spinel magnesium chromite (MgCr2O4) by PET-OMat, quasi-harmonic to first order, at constant pressure, on a structure that the potential relaxed and DFT didn't → heat capacity at constant pressure at 300 K by a learned potential 128.1 J/(mol K) [expt.: heat capacity = 126.8 J/(mol K) (298 K)]
HgLi$_3$Tl$_2$ [P$\bar{3}$m1] by a learned potential, quasi-harmonic to first order, at constant pressure, on a structure that the potential relaxed and DFT didn't → heat capacity at constant pressure at 300 K by a learned potential 145.8 J/(mol K)
LaPdSn [Imm2] by a learned potential, quasi-harmonic to first order, at constant pressure, on a structure that the potential relaxed and DFT didn't → heat capacity at constant pressure at 300 K by a learned potential 74.1 J/(mol K)
Co$_3$Ge$_7$ [Im$\bar{3}$m] by a learned potential, quasi-harmonic to first order, at constant pressure, on a structure that the potential relaxed and DFT didn't → heat capacity at constant pressure at 300 K by a learned potential 238 J/(mol K)
cubic Sc-Os-Al compound Sc2OsAl [Fm-3m, no. 225] by PET-OMAD, quasi-harmonic to first order, at constant pressure (on a structure that the potential relaxed and DFT didn't) → heat capacity at constant pressure at 300 K by a learned potential 92.4 J/(mol K)
NdOsRhB2 [Fdd2] by PET-OMat, quasi-harmonic to first order, at constant pressure (on a structure that the potential relaxed and DFT didn't) → heat capacity at constant pressure at 300 K by a learned potential 103.5 J/(mol K)
MgRuSn [P4/nmm] by a learned potential, quasi-harmonic to first order, at constant pressure, on a structure that the potential relaxed and DFT didn't → heat capacity at constant pressure at 300 K by a learned potential 71.1 J/(mol K)
Sn$_3$Y$_4$ [I$\bar{4}$3d] by a learned potential, quasi-harmonic to first order, at constant pressure, on a structure that the potential relaxed and DFT didn't → heat capacity at constant pressure at 300 K by a learned potential 171.5 J/(mol K)
GdCoO3 [R-3c] by a learned potential, quasi-harmonic to first order, at constant pressure, on a structure that the potential relaxed and DFT didn't → heat capacity at constant pressure at 300 K by a learned potential 97.0 J/(mol K)
Ca$_5$La$_4$Pd$_6$ [R3] by PET-OMat, quasi-harmonic to first order, at constant pressure, on a structure that the potential relaxed and DFT didn't → heat capacity at constant pressure at 300 K by a learned potential 374 J/(mol K)
ScTl [Pm$\bar{3}$m] by PET-OMAD, quasi-harmonic to first order, at constant pressure (on a structure that the potential relaxed and DFT didn't) → heat capacity at constant pressure at 300 K by a learned potential 50.0 J/(mol K)
LaPdGe [Imm2] by a learned potential, quasi-harmonic to first order, at constant pressure, on a structure that the potential relaxed and DFT didn't → heat capacity at constant pressure at 300 K by a learned potential 73.5 J/(mol K)